formula  space group  case  functional  remark  result
Na$_{3}$DyCl$_{6}$ (sodium dysprosium chloride)  P2$_{1}$/c  $\mathrm{H_{i}}$, in the growth regime where the defect forms most readily  r²SCAN+rVV10 with HSE06 band edges  -  defect formation energy at the valence band maximum (q = +1) -1.41 eV; defect formation energy at the valence band maximum (q = 0) 3.02 eV; defect formation energy at the valence band maximum (q = -1) 6.14 eV
ordered BaSe$_{0.8}$S$_{0.2}$  Immm  $\mathrm{S_{Se}}$, 4j site at (0.5, 0, 0.1), most favorable growth conditions for the defect  r²SCAN+rVV10 with HSE06 band edges  -  defect formation energy at the valence band maximum (q = 0) 0.14 eV
CuMg2InS4  I-42m  Cu vacancy, in the growth that favours it most  r²SCAN with HSE06 band edges  further charges may be stable  defect formation energy at the valence band maximum (q = 0) 1.21 eV; defect formation energy at the valence band maximum (q = -1) 1.66 eV
K-phase YSiO2N  C2/c  N on O's site, site 8f at 0.16 0.48 0.7, in the growth that favours it most  r²SCAN with HSE06 band edges  By its imaginary polar vibration the perfect crystal would distort at 0 K, and these numbers are for the undistorted form  defect formation energy at the valence band maximum (q = -1) 3.65 eV